DFT results

1. RhPd5Sn2 (Pbam, #55): DFT-r2SCAN states at Fermi level with spin-orbit coupling 0.69 per eV per atom
2. PuCoC2 (Amm2, #38), +2.25% biaxial strain in the (001) plane, other dimensions held: DFT-PBEsol net moment 1.20 μB per atom
3. CrP2O7 (P2_1, #4): DFT-HSE06 calculated band gap 2.15 eV
4. AgBiMnCl6 (P-31c): r2SCAN+U+rVV10 mean field temperature 3.1 K, Curie Weiss temperature -6.0 K
5. Y3AlSi5ON10 (P2, #3), site: Y1: r2SCAN+U ΔSCF, scaled to measurement estimated energy of Ce³⁺'s lowest 4f-5d absorption 2.62 eV
6. SrCaNI (R3m, #160): PET-OMat-S (machine-learned potential) volume 25.3 Å³ per atom
7. ZrTaFe (Imma, #74): DFT-r2SCAN quadrupole coupling size (Ta) 702 MHz, highest NQR line (Ta) 150 MHz, field gradient Vzz (Fe) -1.92 ×10²¹ V/m², field gradient's asymmetry (Fe) 0.17
8. KAgPtF6 (P-31c, #163): DFT-r2SCAN field gradient Vzz (F) 21.8 ×10²¹ V/m², field gradient's asymmetry (F) 0.07